First-principles data

Within r²SCAN, rhombohedral Pt4Rh (R-3m, rhombohedral) is found to have an energy above hull of 10 meV/atom, a cohesive energy of 5.64 eV/atom, a states at Fermi level of 1.26 per eV per atom, an unenhanced Sommerfeld coefficient of 14.85 mJ/(mol K²), a density of 19.47 g/cm³ and a formation energy with spin-orbit coupling of -0.006 eV/atom. Within r²SCAN, Bi2PuO4Te (P4/mmm) is found to have an energy above hull of 26 meV/atom, a cohesive energy of 4.59 eV/atom, a states at Fermi level of 0.28 per eV per atom, an unenhanced Sommerfeld coefficient of 5.28 mJ/(mol K²), a density of 9.99 g/cm³ and a formation energy with spin-orbit coupling of -1.816 eV/atom. orthorhombic Zn2Pt5Si (Pbam, orthorhombic) was studied in r²SCAN, where its energy above hull equals 15 meV/atom, its cohesive energy equals 5.11 eV/atom, its states at Fermi level equals 0.19 per eV per atom, its unenhanced Sommerfeld coefficient equals 3.60 mJ/(mol K²), its density equals 16.4 g/cm³ and its formation energy with spin-orbit coupling equals -0.571 eV/atom. Y6BiP4 (Cmcm) was studied in r2SCAN+rVV10, where its energy above hull equals 0.0 meV/atom, its cohesive energy equals 5.51 eV/atom, its states at Fermi level equals 0.35 per eV per atom, its unenhanced Sommerfeld coefficient equals 9.1 mJ/(mol K²), its density equals 5.25 g/cm³ and its formation energy with spin-orbit coupling equals -1.614 eV/atom. tetragonal TiZr2ScO (P4/mmm, tetragonal) was studied in r²SCAN, where its energy above hull equals 92 meV/atom, its cohesive energy equals 5.79 eV/atom, its states at Fermi level equals 0.60 per eV per atom, its unenhanced Sommerfeld coefficient equals 7.05 mJ/(mol K²) and its density equals 5.44 g/cm³. hexagonal Sc4AlC2Bi (P-6m2, hexagonal) was studied in r²SCAN, where its energy above hull equals 78 meV/atom, its cohesive energy equals 5.30 eV/atom, its states at Fermi level equals 0.33 per eV per atom, its unenhanced Sommerfeld coefficient equals 6.16 mJ/(mol K²), its density equals 5.00 g/cm³ and its formation energy with spin-orbit coupling equals -0.642 eV/atom. Within r²SCAN, rhombohedral Sn2Zr5C3 (R-3m, rhombohedral) is found to have an energy above hull of 0.0 meV/atom, a cohesive energy of 6.71 eV/atom, a states at Fermi level of 0.27 per eV per atom, an unenhanced Sommerfeld coefficient of 6.5 mJ/(mol K²), a density of 7.09 g/cm³ and a formation energy with spin-orbit coupling of -0.925 eV/atom. Within r²SCAN, cubic Fe3Mo3C (Fd-3m, cubic) is found to have an energy above hull of 59 meV/atom, a cohesive energy of 5.50 eV/atom, a states at Fermi level of 0.79 per eV per atom, an unenhanced Sommerfeld coefficient of 13.09 mJ/(mol K²) and a density of 8.87 g/cm³. Within r2SCAN+rVV10, hexagonal Bi2CuY6 (P-62m, hexagonal) is found to have an energy above hull of 0.0 meV/atom, a cohesive energy of 4.51 eV/atom, a states at Fermi level of 0.61 per eV per atom, an unenhanced Sommerfeld coefficient of 12.96 mJ/(mol K²), a density of 6.67 g/cm³ and a formation energy with spin-orbit coupling of -0.571 eV/atom. Fe2C (Pbcn) was studied in r²SCAN, where its energy above hull equals 197 meV/atom, its cohesive energy equals 5.45 eV/atom, its states at Fermi level equals 0.60 per eV per atom, its unenhanced Sommerfeld coefficient equals 4.20 mJ/(mol K²) and its density equals 7.22 g/cm³. In the lab, Fe2C (phase not stated) shows a density of 7.185 g/cm³ (X-ray). Within r²SCAN, tetragonal OsCoCsP2 (I-4m2, tetragonal) is found to have an energy above hull of 0.0 meV/atom, a cohesive energy of 4.64 eV/atom, a states at Fermi level of 0.30 per eV per atom, an unenhanced Sommerfeld coefficient of 3.55 mJ/(mol K²), a density of 6.87 g/cm³ and a formation energy with spin-orbit coupling of -0.565 eV/atom. monoclinic Al9Pt3Sc2 (C2/c, monoclinic) was studied in r²SCAN, where its energy above hull equals 36 meV/atom, its cohesive energy equals 4.97 eV/atom, its states at Fermi level equals 0.26 per eV per atom, its unenhanced Sommerfeld coefficient equals 8.5 mJ/(mol K²), its density equals 6.75 g/cm³ and its formation energy with spin-orbit coupling equals -0.863 eV/atom. Within r²SCAN, LaCu12Be (Fm-3c) is found to have an energy above hull of 0.0 meV/atom, a cohesive energy of 3.99 eV/atom, a states at Fermi level of 0.36 per eV per atom, an unenhanced Sommerfeld coefficient of 11.8 mJ/(mol K²) and a density of 8.19 g/cm³. Within r²SCAN, orthorhombic Rh2Ti (Cmmm, orthorhombic) is found to have an energy above hull of 28 meV/atom, a cohesive energy of 5.95 eV/atom, a states at Fermi level of 0.67 per eV per atom, an unenhanced Sommerfeld coefficient of 4.71 mJ/(mol K²) and a density of 9.87 g/cm³. Within r²SCAN, monoclinic CuNi2Fe2 (C2/m, monoclinic) is found to have an energy above hull of 85 meV/atom, a cohesive energy of 4.50 eV/atom, a states at Fermi level of 0.60 per eV per atom, an unenhanced Sommerfeld coefficient of 7.10 mJ/(mol K²) and a density of 8.61 g/cm³. Within r2SCAN+rVV10, Rb4PaNp3Te8 (R-3m) is found to have an energy above hull of 9 meV/atom, a cohesive energy of 4.16 eV/atom, a states at Fermi level of 0.24 per eV per atom, an unenhanced Sommerfeld coefficient of 9.0 mJ/(mol K²), a density of 6.24 g/cm³ and a formation energy with spin-orbit coupling of -1.308 eV/atom. Within r²SCAN, orthorhombic Ni8V2B (Immm, orthorhombic) is found to have an energy above hull of 74 meV/atom, a cohesive energy of 4.98 eV/atom, a states at Fermi level of 0.52 per eV per atom, an unenhanced Sommerfeld coefficient of 13.4 mJ/(mol K²) and a density of 8.36 g/cm³. Within r²SCAN, cubic Zr4GaS8 (F-43m, cubic) is found to have an energy above hull of 43 meV/atom, a cohesive energy of 5.41 eV/atom, a states at Fermi level of 0.50 per eV per atom, an unenhanced Sommerfeld coefficient of 15.2 mJ/(mol K²) and a density of 4.00 g/cm³. Within r²SCAN, tetragonal CdAu2Mg3Li2 (P-4m2, tetragonal) is found to have an energy above hull of 0.0 meV/atom, a cohesive energy of 2.50 eV/atom, a states at Fermi level of 0.30 per eV per atom, an unenhanced Sommerfeld coefficient of 5.60 mJ/(mol K²), a density of 7.04 g/cm³ and a formation energy with spin-orbit coupling of -0.486 eV/atom. orthorhombic Sn3Ru2Sr (Cmcm, orthorhombic) was studied in r²SCAN, where its energy above hull equals 97 meV/atom, its cohesive energy equals 4.28 eV/atom, its states at Fermi level equals 0.56 per eV per atom, its unenhanced Sommerfeld coefficient equals 7.86 mJ/(mol K²), its density equals 8.00 g/cm³ and its formation energy with spin-orbit coupling equals -0.255 eV/atom. Within r²SCAN, orthorhombic Sn3GaLa4 (Pmm2, orthorhombic) is found to have an energy above hull of 33 meV/atom, a cohesive energy of 4.42 eV/atom, a states at Fermi level of 0.50 per eV per atom, an unenhanced Sommerfeld coefficient of 9.52 mJ/(mol K²), a density of 6.50 g/cm³ and a formation energy with spin-orbit coupling of -0.876 eV/atom. Mn2Rh9Ir (P4/mmm) was studied in r²SCAN, where its energy above hull equals 14 meV/atom, its cohesive energy equals 5.37 eV/atom, its states at Fermi level equals 1.00 per eV per atom, its unenhanced Sommerfeld coefficient equals 28.3 mJ/(mol K²), its density equals 12.35 g/cm³ and its formation energy with spin-orbit coupling equals -0.156 eV/atom. Within r2SCAN+rVV10, La4Sb2AsP (P2/m) is found to have an energy above hull of 24 meV/atom, a cohesive energy of 5.29 eV/atom, a states at Fermi level of 0.06 per eV per atom, an unenhanced Sommerfeld coefficient of 1.12 mJ/(mol K²), a density of 5.96 g/cm³ and a formation energy with spin-orbit coupling of -1.653 eV/atom. monoclinic Ru2Ca3Ge4 (C2/m, monoclinic) was studied in r²SCAN, where its energy above hull equals 49 meV/atom, its cohesive energy equals 4.42 eV/atom, its states at Fermi level equals 0.43 per eV per atom, its unenhanced Sommerfeld coefficient equals 9.09 mJ/(mol K²) and its density equals 5.46 g/cm³.